{"compound": "Sb", "space_group": "Cmmm, orthorhombic", "method": "DFT (PBEsol)", "unit-cell volume [Å³]": 57.44, "number of atoms in the cell": 2}